At the r2SCAN level, Sc6PtAu5 (Immm, #71) shows a small-sphere absorption in water over the 400–700 nm range of 28 μm²/μm³ and a small-sphere absorption in water over the 700–1350 nm range of 7.8 μm²/μm³.
According to r2SCAN, CoRu3 (Pmmn, #59) has an average volume per atom of 12.8 Å^3/atom.
At the PBEsol level, Cs3Au2I (C2/m) (C2/m order) shows a total energy with respect to the Immm-ordered phase of -1.681 meV/atom.
At the r2SCAN level, the (010) surface of Ba2Ru7O18 (P-1, #2) (outermost layer O, subsurface RuO and O, from the bulk band edges) shows a VBM depth below vacuum of 5.37 eV.
At the r2SCAN+rVV10 level, Y3BiSb2 (P-3m1, #164) shows a CIELAB lightness L* of 70, an a* coordinate in CIELAB color space of 0.00, a CIE 1976 b* coordinate of 1 and a chroma C* of 1.
Experiment gives the interface of GaSb with InAs a valence band offset of 0.51 eV (GaSb's edge is the higher, (100) face, derived from measured 0.150 eV band overlap, superlattice optical absorption). Experiment gives the interface of InAs with GaSb a conduction band offset of 0.88 eV (GaSb's edge is the higher, 300 K). According to HSE06 with spin–orbit coupling, the InAs/GaSb interface, (001) orientation, at the in-plane lattice constant of InP0.875Sb0.125 has a conduction band discontinuity ΔE_c (positive if higher in GaSb) of 1.034 eV, a valence band discontinuity ΔE_v (positive if higher in InAs) of -0.654 eV, a theoretical band gap of InAs of 0.317 eV and a theoretical band gap of GaSb of 0.698 eV.
According to r2SCAN, Sc2MgTiO (P4/mmm) (remark: metallic, and in good metals electrons carry most of the heat) has a bulk-to-shear modulus ratio of 1.53, a compressional wave velocity of 7.15 km s⁻¹, a transverse acoustic velocity of 4.22 km s⁻¹, an average sound velocity of 4.68 km s⁻¹, a characteristic Debye temperature Θ of 543 K and a minimum lattice thermal conductivity κ_min of 1.3 W/mK.
At the r2SCAN+rVV10 level, C26H24MnN6O2S2 (P-1, #2) shows a CBM effective mass of 5.70 mₑ.
According to r2SCAN+rVV10, AgAl2Se4 (I-4, #82) has an elastic shear modulus of 8.3 GPa, an elastic modulus of 23.1 GPa, a ν of 0.39, a mass per unit volume of 4.53 g cm⁻³, a modulus of hydrostatic compression of 36.3 GPa and an A_U of 2.2.
According to PBEsol+DMFT, Zr2VS4Se2 (P3m1, #156) (at 6 GPa) has a long-time d-shell moment in the paramagnet (maximum over sites) of 0.580 μ_B, a highest instantaneous on-site magnetic moment of the d electrons of 1.886 μ_B and a mass enhancement m*/m of 1.471.
At the r2SCAN level, YScO3 (Pnma) shows a valence band edge slope dE_v/dT at room temperature with fixed lattice parameters of 0.26 meV/K, a zero-point shift ΔE_VBM without lattice expansion of 240 meV and a phonon-induced shift of the valence band top at room temperature in a fixed cell of 279 meV.
At the r2SCAN+U level, NiRhTeO6 (P4_2nm, #102) (T = 300 K) shows a lattice thermal conductivity along the a axis of 25 W/mK, a phonon thermal conductivity along b of 25 W/mK and a lattice thermal conductivity along the c axis of 35 W/mK.
At the HSE06 with spin–orbit coupling level, holes in BaSiTe3 (P-1, #2) shows a Seebeck coefficient α for a doping density of 1e+18/cm³ at room temperature of 474 uV/K, a Seebeck coefficient α for a doping density of 1e+19/cm³ at room temperature of 282 uV/K, a Seebeck coefficient α for a doping density of 1e+20/cm³ at room temperature of 132 uV/K and a Seebeck coefficient α for a doping density of 1e+21/cm³ at room temperature of 43 uV/K.
According to r2SCAN+rVV10, Fd-3m Ge(110) on I-42d CuInS2(110) (remark: not checked against measurements) has a valence band discontinuity ΔE_v (positive if higher in Ge) of 0.63 eV and a conduction band discontinuity ΔE_c (positive if higher in Ge) of 0.65 eV.
According to PBEsol, Pb2AlNbO6 (Fm-3m, #225) has a CBM effective mass of 0.56 mₑ.
According to SevenNet-l3i5+D3(BJ) (machine-learned potential), Ca4BiSb3Se8F4 (I4mm, #107) has a bulk modulus K of 58 GPa.
According to r2SCAN+rVV10, RbLaTiS4 (P2_1/m, #11) has a formation energy relative to the convex hull of 12 meV/atom, a cohesive energy of the solid of 5.10 eV/atom and a mass per unit volume of 3.41 g cm⁻³.
According to PET-OMat-S (machine-learned potential), BaAg2O2 (I4_1/amd, #141) has an average volume per atom of 19.3 Å^3/atom.
According to HSE06, AgPd(IO3)3 (P-1, #2) (single point on the r2SCAN geometry) (remark: it relaxed far from the starting structure) has a theoretical band-gap energy of 3.31 eV.
At the r2SCAN level, Pd9AgZn2 (P4/mmm) shows an elastic shear modulus of 40.2 GPa, an elastic modulus of 111 GPa, a ν of 0.39, a mass per unit volume of 11.2 g cm⁻³, a modulus of hydrostatic compression of 166 GPa and an A_U of 1.9.
At the r2SCAN+rVV10 level, K2SnCl6 (110) on top of B (11-20) shows a work of separation per unit area of 1.15 J/m^2, a closest atomic contact across the interface of 1.83 Å and an interface dipole barrier of 0.26 eV.
According to r2SCAN, YAgW2O8 (C2/m) has an rms vibrational amplitude of silver along a single axis at T = 298 K of 0.169 Å, an rms vibrational amplitude of yttrium along a single axis at T = 298 K of 0.073 Å, an rms vibrational amplitude of tungsten along a single axis at T = 298 K of 0.067 Å and an rms vibrational amplitude of oxygen along a single axis at T = 298 K of 0.090 Å.
At the r2SCAN with spin–orbit coupling level, BaMgSnSb2 (Cmc2_1, #36) (remark: The undoped crystal's own electrons and holes change the coefficient by 10 μV/K or more up to 10²¹ per cm³ at 300 K, up to 10²¹ at 600 K and up to 10²¹ at 900 K, and the second set's often at heavier doping and lower temperature too. Those values, of which some even have their sign reversed, hang on the overlap, and on giving electrons and holes the same relaxation time. r2SCAN can close a real gap. HSE06 gives these bands no gap) shows a Seebeck coefficient along a at zero doping and T = 300 K of -15 uV/K, a Seebeck coefficient along a at zero doping and T = 600 K of -31 uV/K, a Seebeck coefficient along a at zero doping and T = 900 K of -43 uV/K, an intrinsic Seebeck coefficient along the b axis at room temperature of 18 uV/K, an intrinsic Seebeck coefficient along the b axis at 600 K of 25 uV/K and an intrinsic Seebeck coefficient along the b axis at 900 K of 18 uV/K.
At the r2SCAN level, Y3CuZn2 (Cmmm, #65) shows a mean Bader atomic volume of yttrium of 17.3 Å^3, a mean Bader atomic volume of copper of 26.4 Å^3 and a mean Bader atomic volume of zinc of 26.8 Å^3.
At the r2SCAN level, Mg3PdAg2 (P-3m1, #164) shows an ε_2^inter(3 eV) of 5.5 and an ε_2^inter(5 eV) of 3.3.
According to PBEsol, SrReF6 (R-3) has a net magnetic moment μ of 0.38 Bohr magnetons per atom.
At the r2SCAN with spin–orbit coupling level, electrons in Sb2F7 (P2_1/m, #11) shows a Seebeck coefficient α for a doping density of 1e+18/cm³ at room temperature of -649 uV/K, a Seebeck coefficient α for a doping density of 1e+19/cm³ at room temperature of -451 uV/K, a Seebeck coefficient α for a doping density of 1e+20/cm³ at room temperature of -260 uV/K and a Seebeck coefficient α for a doping density of 1e+21/cm³ at room temperature of -93 uV/K.
At the HSE06 level, Sc2Te3 (Fddd) shows a theoretical band-gap energy of 0.67 eV.
According to r2SCAN+rVV10, CsAuP2S7 (C2/c) has an electron effective mass m_n* (density of states) of 2.5 mₑ, an effective density of states in the conduction band at room temperature of 9.8e+19 cm^-3, an energy separation between the two lowest conduction bands of 0.00 eV, a hole effective mass m_h* of 6.3 mₑ, a valence-band density-of-states effective mass of 9.5 mₑ and a N_v at room temperature of 7.3e+20 cm^-3.
According to r2SCAN+U, CuNiPuO6 (P42nm) has a saturation magnetic polarisation J_s of 0.12 T and a DOS spin polarization at E_F of 100 %.
At the r2SCAN level, the (01-12) surface of HfTi2C2 (R-3m, #166) (outermost layer Ti, subsurface C) shows an E_surf of 2.44 J/m^2.
At the r2SCAN+rVV10 shifted to the HSE06 gap level, CsAuI2 (C2/m, #12) shows a n (λ = 589 nm, E at 24° to c) of 1.94, a real part of the refractive index for E ∥ b at 589 nm of 1.95 and a 589 nm refractive index along an indicatrix axis inclined at 44° to a of 2.30.